First-principles data

ordered In0.5Ga0.5BN2 (#121); DFT-PBEsol; cell volume (16 atoms): 146.1 Å³
neodymium cobalt boride NdCoB2 (#31); DFT-PBE; cell volume: 101.6 Å³; number of formula units Z: 2
L12 Ag3Au; optB88-vdW; cell volume: 71.73 Å³; number of formula units Z: 1
VFe (Fd-3m); DFT (r2SCAN); cell volume: 195.8 Å³; number of atoms in the cell: 16; volume per atom: 12.24 Å³
yttrium palladium phosphide YPdP (#216); DFT (LDA); cell volume (Z = 4): 230.1 Å³
intermetallic Li2RuGa3 (#166); SOGGA; cell volume (hexagonal axes, 18 atoms): 283.6 Å³
AgCuAl2S4 (I-42m); PET-MAD-S 1.6+D3(BJ) (machine-learned potential); cell volume: 310.3 Å³; number of formula units Z: 2
Zr3Si (Pmmn); MACE-MPA-0 (machine-learned potential); cell volume: 157.4 Å³; number of atoms in the cell: 8; volume per atom: 19.68 Å³
gallium aluminum nitride Ga3AlN4 (#38); DFT-PBEsol; cell volume: 178.2 Å³; number of formula units Z: 2; volume per atom: 11.14 Å³
lead lutetium oxide PbLu2O4 (#63); hybrid DFT (HSE06); cell volume: 409.4 Å³; number of atoms in the cell: 28; volume per atom: 14.62 Å³
ordered Sn0.2Si0.3Ge0.5 (#44); DFT (r2SCAN); cell volume: 479.0 Å³; number of atoms in the cell: 20
BiSb5Te6 (#156); PBE+D3(BJ); cell volume: 378.1 Å³; number of formula units Z: 1